First-principles data

According to DFT (r2SCAN), Cs2SrSn2SeS3 (Cm) has an electron band mass of 0.42 mₑ.
At the diffusion Monte Carlo on cohesion (with LDA's fixed nodes, against r2SCAN) level, Ba1 Li2 Si1 Te4 (I-42m) shows a diffusion Monte Carlo correction to the cohesive energy of 0.08 eV/atom.
According to DFT (r2SCAN), Mg5 S2 Te4 Zn1 (P3m1) (+2.4% biaxial strain in the (0001) plane, other dimensions held) has a strain energy per atom of 10.19 meV atom⁻¹ and an avg. in-plane stress (+ = tension) of 2.227 GPa.
According to HISS, an Ag1 Mn1 Se2(11-20) slab (R3m) (7.3 Å film) (remark: not the ground state) has a computed E_gap of 0.2 eV.
At the SevenNet-0 (machine-learned potential) level, ordered Sn0.1Si0.3Ge0.6 (Cm) (+2.25% shear strain between [010] and [100]) shows a lowest zone-center optical phonon frequency (negative if imaginary) of 58.92 1/cm.
According to r2SCAN+rVV10, C11H12O3 (C2) has a computed E_gap of 2.5 eV.
At the DFT (r2SCAN) level, Nb1 Se4 Ta2 (C2/m) shows a stiffness matrix element C11 of 164 GPa, a stiffness matrix element C12 of 50.9 GPa, a stiffness matrix element C13 of 53.5 GPa, a stiffness matrix element C22 of 153 GPa, a stiffness matrix element C23 of 66.0 GPa and a stiffness matrix element C33 of 205 GPa.
At the hybrid DFT (HSE06) level, C1 N2 Nb1 Ta2 (Ama2) shows a formation enthalpy of -1.0 eV/atom.
According to r2SCAN+U, Pb8Ti8O23 (Pm) has a hull distance of 69 meV atom⁻¹, a crystal density of 7.68 g/cm3 and an E_form (SOC) of -2.412 eV/atom.
At the HSE06+SOC level, electrons in the conduction band of Cd1 Cu2 S3 Se1 Si1 (Cm) shows a 600 K Seebeck coefficient when doped to 1e+18 carriers per cubic centimeter of -385 μV/K, a 600 K Seebeck coefficient when doped to 1e+19 carriers per cubic centimeter of -197 μV/K and a 600 K Seebeck coefficient when doped to 1e+20 carriers per cubic centimeter of -65 μV/K.
At the r2SCAN+rVV10 level, Bi2 Eu3 Na3 Sb1 (P-62m) shows a Eu 5d electron count per atom (filled states) of 1.3, a Eu 4f electron count per atom (filled states) of 7.0, a band center ε_4f − E_VBM of occupied Eu states of -0.18 eV, a Bi 6s electron count per atom (filled states) of 1.6, a band center ε_6s − E_VBM of occupied Bi states of -10.61 eV and a Bi 6p electron count per atom (filled states) of 4.0.
According to DFT (r2SCAN), Ag1 Al1 La1 Y1 (P4mm) (remark: metallic, and in good metals electrons carry most of the heat) has a Pugh's ratio B/G of 2.13, a speed of longitudinal sound waves of 4.03 km/s, a transverse acoustic velocity of 2.17 km/s, an average elastic wave velocity vm of 2.42 km/s, a T_Debye of 244 K and a κ_min of 0.54 W/(m K).
At the DFT (r2SCAN) level, H2 O8 S2 Zn1 (P21/c) shows a Pugh's ratio B/G of 1.79, a speed of longitudinal sound waves of 4.83 km/s, a transverse acoustic velocity of 2.73 km/s, an average elastic wave velocity vm of 3.04 km/s, a T_Debye of 405 K and a κ_min of 1.1 W/(m K).
According to DFT (r2SCAN), Co2 Sc1 Si4 (Pnma) has a CIELAB lightness L* of 76, a CIELAB a* of -1, a yellowness (b*) of 0.00 and a C* of 1.
At the DFT (r2SCAN) level, F2 O5 Ra3 Sc2 (I4/mmm) shows a DOS effective mass md* of the conduction band of 0.47 mₑ, a conduction band effective density of states Nc at 300 K of 8.1e+18 cm^-3, an energy separation between the two lowest conduction bands of 0.40 eV, a hole mass of 2.2 mₑ, a density-of-states mass md* for holes of 4.6 mₑ and a valence band effective density of states Nv at 300 K of 2.5e+20 cm^-3.
At the DFT (r2SCAN) level, ordered InP0.4Sb0.6 (Imm2) shows a formation enthalpy of -0.3 eV/atom.